Simulation summary

We ran r²SCAN+rVV10 on Ba$_2$SeF$_2$ (P-3m1, #164) and found that its net magnetic moment is 0.00 μB per formula unit.
When Co$_8$Ni$_{12}$Cu$_3$B$_6$ (Fm-3m, #225) is calculated with PBEsol, the net magnetic moment is 9.18 μB per formula unit.
We ran r²SCAN+D3(BJ)+SOC on 1T-vanadium(IV) sulfide and found that its net magnetic moment is 0.97 μB per formula unit.
When MgWO4 (F-43m) is calculated with PBE, the net magnetic moment is 0.00 μB per formula unit.
We ran r²SCAN+U on Zn$_2$CoF$_6$ (P4$_2$/mnm, #136) (remark: the magnetic order is undecided) and found that its net magnetic moment is 0.00 μB per formula unit.
We ran PBEsol on chromic fluoride (R-3c, #167) (remark: other calculations of this phase find no net moment) and found that its net magnetic moment is 3.0 μB per formula unit.
We ran HSE06+D3 on chalcopyrite Ga$_2$AsP and found that its net magnetic moment is 0.00 μB per formula unit.
We ran r²SCAN+rVV10 on RhVO4 (I41md) and found that its net magnetic moment is 0.00 μB per formula unit.
When Er2SnC (P63/mmc) is calculated with r2SCAN (remark: 4f moments left out), the net magnetic moment is 0.00 μB per formula unit.
We ran r²SCAN+D3(BJ) on Hf2VS4Se2 (P3m1) (remark: another spin order may be lower) and found that its net magnetic moment is 0.99 μB per formula unit.
We ran r²SCAN+rVV10 on BiCrCl$_6$ (R3, #146) and found that its net magnetic moment is 0.00 μB per formula unit.
When LiCa$_2$NiN$_2$ (Pmmm, #47) is calculated with r2SCAN, the net magnetic moment is 0.00 μB per formula unit.
When Cs$_4$Mn$_3$V$_4$O$_{15}$ (C2/m, #12) is calculated with r²SCAN+U, the net magnetic moment is 0.00 μB per formula unit.
We ran r2SCAN on TiWN$_2$ (Imm2, #44) and found that its net magnetic moment is 0.00 μB per formula unit.
We ran r2SCAN on TlTaF$_6$ (R-3, #148) and found that its net magnetic moment is 0.00 μB per formula unit.
We ran r²SCANh on LiGaAl$_3$P$_3$Se$_2$ (Cmc2$_1$, #36) and found that its net magnetic moment is 0.00 μB per formula unit.